Simulation summary

When W [Pm-3n] is calculated with HSE06, the conventional cell volume (8 atoms) is 128.3 Å³ and the volume per atom is 16.04 Å³.

We ran r²SCAN+D4 on SrThCl$_{6}$ [R-3] and found that its conventional cell volume (hexagonal axes, 24 atoms) is 765.0 Å³.

We ran r²SCAN on Bi$_{6}$NbO$_{12}$ [R-3] and found that its conventional cell volume (hexagonal axes, Z = 3) is 873.2 Å³ and its volume per atom is 15.32 Å³.

We ran PBEsol on CaAgAsS$_{4}$ [I-4] and found that its conventional cell volume (Z = 2) is 372.0 Å³.

When SnPb$_{5}$SeTe$_{5}$ [Pm] is calculated with r²SCAN, the conventional cell volume (Z = 1) is 405.2 Å³.

When SbTeBr [P21/m] is calculated with r²SCAN+D3(BJ), the conventional cell volume (Z = 2) is 204.2 Å³.

We ran r²SCAN+D3(BJ) on 1T-PdSe$_{2}$ and found that its conventional cell volume is 59.33 Å³, its number of atoms in the cell is 3 and its volume per atom is 19.78 Å³.

When Lu2Ni2GeSi [P-6m2] is calculated with PET-OMat-S (machine-learned potential), the conventional cell volume is 101.4 Å³, the number of formula units Z is 1 and the volume per atom is 16.90 Å³.

We ran LDA on Al$_{3}$GaSb$_{4}$ [P-43m] and found that its conventional cell volume is 225.3 Å³ and its number of formula units Z is 1.

We ran r²SCAN on Co$_{3}$Ga [Fm-3m] and found that its conventional cell volume is 182.7 Å³ and its number of formula units Z is 4.

We ran r²SCAN+D3(BJ) on ZrTe$_{2}$ [P6$_{3}$mc] and found that its conventional cell volume is 188.9 Å³ and its number of atoms in the cell is 6.

We ran PBE+D3 on rock-salt CsH and found that its conventional cell volume (8 atoms) is 257.0 Å³.

We ran r²SCAN on KYSiS$_{4}$ [P2$_{1}$] and found that its conventional cell volume is 347.1 Å³ and its number of atoms in the cell is 14.

We ran r²SCAN on Rh$_{6}$Ga$_{5}$Si [Immm] and found that its conventional cell volume is 322.3 Å³ and its number of formula units Z is 2.

We ran r²SCAN+rVV10 on Na$_{2}$(OH)$_{2}$·3H$_{2}$O [P2] and found that its conventional cell volume is 127.5 Å³ and its number of atoms in the cell is 15.

When Pu$_{2}$Rh$_{3}$As [R-3m] is calculated with r²SCAN, the conventional cell volume (hexagonal axes) is 317.5 Å³ and the number of atoms in the cell is 18.

We ran r²SCAN+rVV10 on HgGeTe [P3m1] and found that its conventional cell volume (3 atoms) is 81.06 Å³.

When GeSiCSn [P3m1] is calculated with MACE-MPA-0 (machine-learned potential), the conventional cell volume (8 atoms) is 146.5 Å³.

We ran PET-MAD-S 1.6 (machine-learned potential) on MgPb$_{4}$SSe$_{4}$ [I4/m] and found that its conventional cell volume is 547.4 Å³ and its number of atoms in the cell is 20.

When Sr$_{2}$PdRhN$_{2}$ [Pmmm] is calculated with r²SCAN, the conventional cell volume (Z = 1) is 111.4 Å³.

We ran r²SCAN+U on Cr$_{2}$Nb$_{4}$O$_{13}$ [Cm] and found that its conventional cell volume (38 atoms) is 497.4 Å³.

We ran PBE on La5CoSb3 [P63/mcm] and found that its conventional cell volume (Z = 2) is 541.4 Å³.

We ran r²SCAN on LaAg3Zn [I4mm] and found that its conventional cell volume is 215.5 Å³ and its number of atoms in the cell is 10.

We ran LDA on auricupride (Cu$_{3}$Au) and found that its conventional cell volume (4 atoms) is 49.48 Å³.